formula & symmetry & theory & result \\
\hline
Al4CuRh5 & P4/mmm & SevenNet-l3i5 (machine-learned potential) & unit cell volume (Z = 1) 135.7 Å³ \\
AlGa3N4 & P3m1 & PBE & volume of the unit cell (8 atoms) 91.84 Å³ \\